First-principles data

With r2SCAN+U+rVV10, we obtain for FeBrCl [Cmc2_1] a shortest Fe–Cl bond length of 2.50 angstrom and a shortest Fe–Br bond length of 2.61 angstrom.

With r2SCAN+rVV10, we obtain for CsPaCl5 [C2/c] a shortest Pa–Cl bond length of 2.58 angstrom and a shortest Cs–Cl bond length of 3.49 angstrom.

Calculations on ThPt3 [Pm-3m] with r2SCAN yield a compression modulus of 188 GPa.

Calculations on Sr2Hg2PAs [P-6m2] with rMS-RPBEl yield an atomic volume of 27 Å3/atom.

Calculations on MoCr3Ga2C2 [P3m1] with r2SCAN yield a magnetic ordering temperature in the mean-field approximation of 1010 K and a spin-wave bandwidth of 477 meV.

Calculations on BaW2O6 [Cmcm] with r2SCAN yield a compression modulus of 173 GPa.

With CCSD(T) embedded in RPA+, we obtain for chlorine vacancy hopping in rock-salt sodium chloride (1+ charge state) an activation energy for one nearest-neighbor hop (3.97 Å) of 0.81 eV.

Calculations on Ge vacancy in MgGeN2 [I-42d] with r2SCAN with HSE06 band edges yield a donor level (0/1+) above E_v of 2.24 eV, a donor level (0/1+) below E_c of 1.72 eV, an acceptor level (1-/0) above E_v of 2.61 eV, an acceptor level (1-/0) below E_c of 1.35 eV, a transition level (4-/3-) above E_v of 3.85 eV and a transition level (4-/3-) below E_c of 0.11 eV.